Simulation summary

- ordered Ga₀.₅Al₀.₅P in No. 115, +3% strain applied along the [100] axis: PBEsol lowest optical phonon frequency at Γ (imaginary shown as negative) 118.9 cm-1, direction-averaged lattice contribution to the thermal conductivity at 300 K 43.55 W/mK, lattice contribution to the thermal conductivity normal to the c axis at 300 K 47.18 W/mK, κL,c(300 K) 36.28 W/mK, mean phonon thermal conductivity κph at 300 K, excluding phonon-isotope scattering 44.58 W/mK
- CdHg3S2Te2 in R3m: Stillinger-Weber (force field) lowest optical phonon frequency at Γ (imaginary shown as negative) 32.26 cm-1
- rhenium diboride (ReB₂) in No. 166: PBEsol lowest optical phonon frequency at Γ (imaginary shown as negative) 92.69 cm-1
- Pt₂CuAl₆ in No. 164: PBEsol lowest optical phonon frequency at Γ (imaginary shown as negative) 70.21 cm-1, 300 K lattice-scattering resistivity in the basal plane 7.142 micro-ohm cm, c-axis resistivity due to electron-phonon scattering at 300 K 10.63 micro-ohm cm, λe-ph 0.341, mean free path of electrons at 300 K 13.53 nm